DFT results

r²SCAN gives CaRh$_6$As$_4$ (space group P$\bar{6}$m2, no. 187) a distance to the convex hull of 0.0 meV per atom, a cohesive energy of 4.91 eV/atom, a Fermi-level density of states of 0.47 per eV per atom, a bare Sommerfeld coefficient of 12.2 mJ/(mol K²) and a ρ of 9.31 g cm⁻³.
r2SCAN+rVV10 gives RhV$_2$S$_6$ (space group C2/m, no. 12) a distance to the convex hull of 147 meV per atom, a cohesive energy of 4.57 eV/atom, a Fermi-level density of states of 0.39 per eV per atom, a bare Sommerfeld coefficient of 8.28 mJ/(mol K²) and a ρ of 4.25 g cm⁻³.
r²SCAN gives CdHgS$_2$ (space group I$\bar{4}$2d, no. 122) a lowest q = 0 optical phonon frequency ν$_{opt}$ (minus sign if imaginary) of 27.52 cm^-1, a linear CTE α$_{avg}$ (300 K) of 2.150 ppm/K, a Gruneisen gamma at 300 K of 0.256, an isobaric heat capacity C$_p$ at T = 300 K of 93.44 J/(mol K) and an entropy at 298.15 K of 162.92 J/(mol K).
r²SCAN gives MgPdCuAu (space group F-43m) a distance to the convex hull of 44 meV per atom, a cohesive energy of 3.68 eV/atom, a Fermi-level density of states of 0.33 per eV per atom, a bare Sommerfeld coefficient of 3.08 mJ/(mol K²), a ρ of 10.84 g cm⁻³ and a formation energy with SOC of -0.408 eV/atom.